1. TiWTaAl [No. 216]: AM05 lowest zone-center optical phonon frequency (negative if imaginary) 138.9 cm⁻¹